Calculated properties

[r2SCAN+D3] RbHg5Cl11 (C2/m): theoretical density = 5.25 g cm⁻³, ΔE vs. competing phases = -6 meV per atom